Calculated properties

| Formula | Space group | System | Method | Remark | Result | experiment |
|---|---|---|---|---|---|---|
| Pb2TaSnO6 (lead tantalum tin oxide) | P4/mmm, No. 123 | - | DFT (LDA) | - | DOS near E_F (about ±0.2 eV) 0.356 states/eV per atom | - |
| Rh-Cu-Al compound RhCuAl2 | P4mm, No. 99 | +1% (001) biaxial strain | DFT (r2SCAN) | - | DOS near E_F (about ±0.2 eV) 0.429 states/eV per atom; average band velocity magnitude at E_F 4.956 10⁵ m/s | - |
| Mg-Au-Al compound MgAuAl2 | Cmcm, No. 63 | wavelength: 250, thickness: 10 | PBEsol, for the best-conducting or the mean polarisation | - | lowest plasmon energy (best-conducting or mean polarization) 14.25 eV | - |
| hexagonal lanthanum(III) chloride | - | - | r2SCAN+rVV10 | - | volume per atom 26.3 Å^3/atom | - |
| cubic SrF2 | Fm-3m | -3.6% biaxial strain in the (001) plane | PET-OMat-S (machine-learned potential) | - | E_strained − E_unstrained 18.12 meV/atom; mean in-plane normal stress in the tension-positive convention -4.978 GPa | - |
| CsLiZnS2 (cesium lithium zinc sulfide) | P222, No. 16 | - | r2SCAN+rVV10 | - | D_calc 3.91 g/cm3; energy above the lowest-energy combination of other phases -47 meV/atom; cohesive energy 3.41 eV atom⁻¹ | - |
| O6Si2Sn | C2, No. 5 | uniaxial strain ∥ [100]: -1.5% | PBE0@PBE | - | computed minimum direct band gap 6.043 eV | - |
| ScI3 (scandium triiodide) | P6_3/mcm, No. 193 | - | r2SCAN+rVV10 | - | D_calc 4.51 g/cm3; energy above the lowest-energy combination of other phases 39 meV/atom; cohesive energy 3.54 eV atom⁻¹ | ScI3 (R-3): density 4.7 g/cm³, cohesive energy 3.23 eV per atom (heats of formation) |
| SrNi5Ge3 (strontium nickel germanide) | Cmcm, No. 63 | without spin polarization | DFT (r2SCAN) | - | D_calc 7.39 g/cm3; cohesive energy 4.51 eV atom⁻¹; electronic DOS g(E_F) 0.476 per eV per atom | - |
| Co6H | P-31m | - | DFT (r2SCAN) | - | computed E_gap 0.00 eV | - |
| Ra2SrHf3O9 (radium strontium hafnium oxide) | Fmmm, No. 69 | - | DFT (r2SCAN) | - | formation energy -3.58 eV atom⁻¹ | - |
| Li6CoAl3 | P4mm | - | DFT-PBE | - | magnetic moment per atom 0.05 μB/atom | - |
| Li4TiTcO6 (lithium titanium technetium oxide) | C2, No. 5 | - | DFT (r2SCAN) | - | largest local moment 1.67 Bohr magnetons; saturation magnetization 0.00 T; FM stabilisation energy against the most favourable competing order -1 meV per magnetic atom | - |
| Sc4SnO8 (scandium tin oxide) | C2/m, No. 12 | neutral oxygen-site vacancy (next to 2 Sc and 1 Sn), 26-atom cell, chemical potentials of the pure elements | DFT (LDA) | doubtful: it includes the strain energy of another functional's geometry | formation energy E_f 4.94 eV | - |
| PbSn2O3 (lead tin oxide) | Pmmn, No. 59 | 2D form, layer number N = 1 | rev-vdW-DF2 | - | cleavage energy E_cl 0.41 J/m2 | - |
| BaCdOS | P6_3mc, No. 186 | - | DFT (r2SCAN) | - | D_calc 5.17 g/cm3; energy above the lowest-energy combination of other phases -45 meV/atom; cohesive energy 4.12 eV atom⁻¹ | - |
| HfTaSe2Te2 | Pm | sheet, 2 layers | PBE+D3(BJ) | - | cleavage energy E_cl 0.58 J/m2 | - |
| Ga3Ge2H3SiSr3 | R3, No. 146 | - | PET-OMAD-S (machine-learned potential) | - | G_VRH 34.63 GPa; VRH Young's modulus 84.36 GPa; frequency of the highest optical mode at Γ in the computed cell 1120 1/cm; mixing energy relative to SrGaGeH and SrGaSiH in the P3m1 structure -0.150 meV/atom; Poisson's ratio ν_H in the Hill approximation 0.218; longitudinal sound velocity v_l (polycrystalline) 4.435 km s⁻¹ | - |
| Y-Tc-Ga compound Y3Tc3Ga8 | Immm, No. 71 | - | DFT (r2SCAN) | - | D_calc 7.45 g/cm3; energy above the lowest-energy combination of other phases 57 meV/atom; cohesive energy 4.38 eV atom⁻¹; electronic DOS g(E_F) 0.44 per eV per atom | - |
| LaWO3 (lanthanum tungsten oxide) | Pnma, No. 62 | - | DFT (r2SCAN) | - | volume per atom 13.1 Å^3/atom | - |
| LiP2RbSi | P2_1/c, No. 14 | - | r2SCAN+rVV10 | - | volume per atom 22.3 Å^3/atom | - |
| Zr2PbSiO8 | I-4m2 | +2.4% uniaxial strain along [001], other dimensions held | PBE0@PBE | - | computed minimum direct band gap 4.452 eV | - |
| LiPrPtSn | Cmc21 | - | DFT (r2SCAN) | - | D_calc 8.77 g/cm3; energy above the lowest-energy combination of other phases 6 meV/atom; electronic DOS g(E_F) 0.27 per eV per atom | - |
| wadeite-type K2O9Si3Ti | - | - | hybrid DFT (HSE06) | - | computed E_gap 5.18 eV | - |